DFT results

When orthorhombic MgCa<sub>2</sub>O<sub>3</sub> [No. 71] is calculated with vdW-DF-cx, the conventional cell volume (Z = 2) is 149.7 Å³.

We ran r2SCAN+rVV10 on orthorhombic Ru<sub>3</sub>Sm<sub>2</sub>Ge<sub>5</sub> [No. 72] and found that its cell volume (Z = 4) is 707.6 Å³.

When TiTaRe2 [Fm-3m] is calculated with DFT-r2SCAN, the cell volume (Z = 4) is 249.3 Å³.

When In2AlAsSb2 [P3m1] is calculated with DFT-PBEsol, the unit-cell volume (Z = 1) is 183.2 Å³.

When monoclinic Ca<sub>3</sub>Sr<sub>5</sub>Si<sub>4</sub> [No. 6] is calculated with DFT-r2SCAN, the volume of the unit cell is 372.0 Å³ and the number of atoms in the cell is 12.

When monoclinic FeNiFr<sub>2</sub>O<sub>4</sub> [No. 11] is calculated with r2SCAN+U, the cell volume V (16 atoms) is 304.8 Å³ and the volume per atom is 19.05 Å³.

When Li3MnO3 [P42/mnm] is calculated with DFT-r2SCAN, the unit-cell volume (28 atoms) is 275.5 Å³ and the volume per atom is 9.840 Å³.

When trigonal FeBiIO<sub>6</sub> [No. 163] is calculated with DFT-r2SCAN, the cell volume (18 atoms) is 239.8 Å³.

We ran rev-vdW-DF2 on 1T-platinum ditelluride and found that its volume of the unit cell (Z = 1) is 75.26 Å³.

We ran DFT-PBEsol on trigonal Pb<sub>3</sub>S<sub>2</sub>Se [No. 164] and found that its cell volume V (12 atoms) is 318.9 Å³.

We ran DFT-PBEsol on orthorhombic MoWN<sub>2</sub> [No. 25] and found that its cell volume is 40.19 Å³ and its number of formula units Z is 1.

When rhombohedral Sn<sub>2</sub>NaCsO<sub>3</sub> [No. 155] is calculated with DFT-r2SCAN, the unit cell volume (hexagonal axes, 21 atoms) is 492.0 Å³ and the volume per atom is 23.43 Å³.

When VP5O15 [P21/m] is calculated with r2SCAN+rVV10, the volume of the conventional unit cell (Z = 2) is 571.2 Å³.

We ran PET-MAD-S 1.6 (machine-learned potential) on cubic cesium hexabromostannate(IV) [No. 225] and found that its cell volume is 1311 Å³ and its number of atoms in the cell is 36.

We ran DFT-HSE06 on monoclinic Zn<sub>4</sub>CdMgTe<sub>6</sub> [No. 8] and found that its volume of the unit cell (24 atoms) is 739.2 Å³.

We ran DFT-r2SCAN on Bi2WO6 [Aea2] and found that its unit cell volume is 502.2 Å³, its number of atoms in the cell is 36 and its volume per atom is 13.95 Å³.

When hexagonal SnKSb [No. 186] is calculated with r2SCAN+rVV10, the volume of the conventional unit cell is 217.7 Å³, the number of atoms in the cell is 6 and the volume per atom is 36.29 Å³.

When orthorhombic TiZr<sub>3</sub>Se<sub>8</sub> [No. 25] is calculated with PET-OMat-S+D3(BJ) (machine-learned potential), the unit-cell volume (12 atoms) is 296.5 Å³.

We ran DFT-PBE on Ge3Si [R3m] and found that its cell volume (hexagonal axes) is 275.8 Å³, its number of formula units Z is 3 and its volume per atom is 22.98 Å³.

When orthorhombic AuCdRbSe<sub>2</sub> [No. 67] is calculated with r2SCAN+rVV10, the cell volume (20 atoms) is 570.4 Å³ and the volume per atom is 28.52 Å³.

When hexagonal Sn<sub>2</sub>Fe<sub>3</sub>Cr<sub>3</sub> [No. 187] is calculated with DFT-PBEsol, the unit-cell volume is 108.4 Å³ and the number of formula units Z is 1.

We ran r2SCAN+U on trigonal PuLaKBr<sub>6</sub> [No. 163] and found that its cell volume V (Z = 2) is 719.6 Å³.

We ran rev-vdW-DF2 on monoclinic ReMo<sub>2</sub>S<sub>4</sub>Se<sub>2</sub> [No. 8] and found that its unit cell volume is 334.4 Å³ and its number of atoms in the cell is 18.

When tetragonal Sn<sub>3</sub>Ge [No. 115] is calculated with DFT-r2SCAN, the unit cell volume is 128.4 Å³, the number of formula units Z is 1 and the volume per atom is 32.09 Å³.